{"compound": "Hf2MoSi2", "space_group": "No. 127", "method": "PET-OMAD-S (machine-learned potential)", "conventional cell volume [Å³]": 163.3, "number of formula units Z": 2, "volume per atom [Å³]": 16.33}
{"compound": "LiMo2F7", "space_group": "No. 12", "method": "r2SCAN+U", "volume of the unit cell [Å³]": 534.0, "number of formula units Z": 4}